Calculated properties

PET-OMat-S (machine-learned potential) gives zinc-blende ZnSe in F-43m (+3.6% shear strain between [110] and [001]) an energy relative to the unstrained cell of 3.680 meV/atom and a shear stress of 1.371 GPa.

HSE06 hybrid DFT gives Sc2AlCo3 in R-3m (remark: doubtful: it relaxed to a cell whose proportions differ from the given one's by over 8%) a volume of 13.9 Å³ per atom.

r2SCAN meta-GGA predicts that ScMgAu4Al2 in R-3m has a width of hyperbolic range of 0.00 eV and a mean interband ε2 from 800 to 2500 nm of 43.

DFT (PBEsol) gives ZnInAlS4 in I-4 a volume of 22.1 Å³ per atom.

r2SCAN+SOC gives CaCr2HfO6 in R3 a magnetic anisotropy constant of -0.068 MJ/m³ and a magnetic anisotropy energy of -0.023 meV per magnetic atom.

r2SCAN shifted to the HSE06 gap predicts that K3InF4 in Pmn2_1 has a refractive index at long wavelengths of 1.62, an electronic permittivity of 2.63, a refractive index at 589 nm of 1.67, a birefringence at long wavelengths of 0.021, a birefringence at 589 nm of 0.028 and a Abbe number of 19.

r2SCAN meta-GGA gives HfZr2Co2Pd2As4 in Pm a mean Bader charge (Hf) of 1.74 e, a mean Bader charge (Zr) of 1.63 e, a mean Bader charge (Co) of -0.19 e, a mean Bader charge (Pd) of -0.50 e and a mean Bader charge (As) of -0.90 e.

r2SCAN meta-GGA gives chalcopyrite CuBSe2 a mean electronic permittivity of 8.85.

HISS gives Sr2SnGe2 in P4/mbm a density of states within about 0.4 eV of the Fermi level of 0.350 states/eV per atom.

r2SCAN+rVV10 shifted to the HSE06 gap predicts that C20H13BrO2S in P-1 has an onset of direct absorption at 1 per μm of 3.40 eV, a calculated onset above band gap of 0.05 eV, an onset of direct absorption at 10 per μm of 3.40 eV, a direct absorption at 589 nm of 0.00 per μm and an efficiency of an ideal solar cell 0.5 μm thick by direct absorption of 1.7 %.

r2SCAN+D3(BJ) predicts that VSnSSe3 in Cm (lattice parameters set to ZrSnSSe3 values) has a magnetic moment of 0.17 μB per atom.

Boltzmann equation in r2SCAN+rVV10, with P's mass set to 74.9 gives chalcopyrite BeSnP2 (temperature: 300, grain: 20, mass of: P, mass: 74.9) a mean lattice thermal conductivity at 300 K by the Boltzmann equation in r2SCAN, with one element's mass changed of 31.64 W/(m K), a lattice thermal conductivity in its best direction at 300 K by the Boltzmann equation in r2SCAN, with one element's mass changed of 32.01 W/(m K), a lattice thermal conductivity in its worst direction at 300 K by the Boltzmann equation in r2SCAN, with one element's mass changed of 30.90 W/(m K), a ratio of the best direction's lattice thermal conductivity to the worst's at 300 K by the Boltzmann equation in r2SCAN, with one element's mass changed of 1.04, a mean lattice thermal conductivity with one isotope of each element at 300 K by the Boltzmann equation in r2SCAN, with one element's mass changed of 34.01 W/(m K) and a mean width of the phonons, as a share of their frequency, at 300 K by the Boltzmann equation in r2SCAN, with one element's mass changed of 0.24 %.

r2SCAN meta-GGA predicts that CaY2InN in P4/mmm has a mean Bader basin volume (Ca) of 13.8 Å³, a mean Bader basin volume (Y) of 17.6 Å³, a mean Bader basin volume (In) of 46.8 Å³ and a mean Bader basin volume (N) of 17.1 Å³.

r2SCAN+rVV10 predicts that Fr2AgPS4 in P-1 has an energy above hull of 0.0 meV/atom, a density of 4.96 g/cm³ and a formation energy with spin-orbit coupling of -0.894 eV/atom.

r2SCAN+rVV10 gives RbAg2HfBr8 in P-1 a states at the Fermi level of 0.19 per eV per atom.

r2SCAN meta-GGA gives TaRuIrZn in F-43m an elastic constant (C11) of 399 GPa, an elastic constant (C12) of 199 GPa and an elastic constant (C44) of 148 GPa.